First-principles data

- Na₃Ca₂TaO₆ (space group Fddd, no. 70): PET-MAD-S 1.6 (machine-learned potential) unit cell volume (Z = 8) 1215 Å³
- TaNbRu₄Rh₂ (space group P4/mmm, no. 123): DFT-LDA unit cell volume 112.2 Å³, number of atoms in the cell 8
- SrCa₂In₂N₄ (space group Cmmm, no. 65): r2SCAN meta-GGA unit cell volume (18 atoms) 310.7 Å³
- LuScIrPt (space group F-43m): DFT (PBE) unit cell volume (16 atoms) 296.8 Å³
- In₂Ga₃AlSb₆ (space group P3m1, no. 156): SevenNet-l3i5 (machine-learned potential) unit cell volume (12 atoms) 386.6 Å³
- VPt₂S₄Te₂ (space group C2/m, no. 12): r2SCAN+D3(BJ) unit cell volume (Z = 2) 387.1 Å³
- Zn₂AlNO₂ (space group Cmc2₁, no. 36): SevenNet-l3i5 (machine-learned potential) unit cell volume (Z = 4) 282.5 Å³
- CaCu₂Zn₂ (space group I4/mmm, no. 139): SevenNet-0 (machine-learned potential) unit cell volume (Z = 4) 358.1 Å³
- rhombohedral barium titanate (space group R3m, no. 160): DFT (PBE) unit cell volume (hexagonal axes) 202.1 Å³, number of formula units Z 3
- cupric oxide (space group Pbam, no. 55): r2SCAN+U unit cell volume (40 atoms) 421.6 Å³
- Pt₂TiS₆ (space group P-3m1, no. 164): r2SCAN+rVV10 unit cell volume (9 atoms) 172.9 Å³
- Ca₂Cd₂SbAsI₂ (space group Fmm2, no. 42): MS2 unit cell volume 1302 Å³, number of formula units Z 4, volume per atom 40.68 Å³
- SrTiPd2Al (space group I-4m2): DFT-LDA unit cell volume 193.5 Å³, number of atoms in the cell 10
- CdSn₂O₂BrCl (space group Cm, no. 8): r2SCAN+rVV10 unit cell volume (Z = 2) 304.6 Å³, volume per atom 21.76 Å³
- CsTaS₄ (space group Cm, no. 8): r2SCAN meta-GGA unit cell volume 1904 Å³, number of formula units Z 8, volume per atom 39.67 Å³
- KCuZrSe₃ (space group Cmcm, no. 63): r2SCAN+rVV10 unit cell volume (24 atoms) 568.6 Å³
- HgSnZn2Te4 (space group C2/m): HSE06 hybrid DFT unit cell volume (16 atoms) 424.2 Å³
- La₂RuP (space group Amm2, no. 38): HSEsol unit cell volume (8 atoms) 185.5 Å³, volume per atom 23.19 Å³
- AlB2-type vanadium diboride: vdW-DF-cx unit cell volume 23.33 Å³, number of atoms in the cell 3
- CuNi4In (space group P-6m2): SevenNet-l3i5 (machine-learned potential) unit cell volume 74.20 Å³, number of atoms in the cell 6, volume per atom 12.37 Å³
- Co3Ag6Sn2Bi (space group P3m1): r2SCAN+rVV10 unit cell volume (12 atoms) 209.0 Å³, volume per atom 17.42 Å³
- YMgPdZn (space group F-43m, no. 216): r2SCAN meta-GGA unit cell volume 309.3 Å³, number of atoms in the cell 16, volume per atom 19.33 Å³
- MnFeS₂O₈ (space group C2/m, no. 12): DFT (PBE) unit cell volume 292.9 Å³, number of formula units Z 2
- Pt3Pb7 (space group Im-3m): DFT (PBEsol) unit cell volume 986.5 Å³, number of formula units Z 4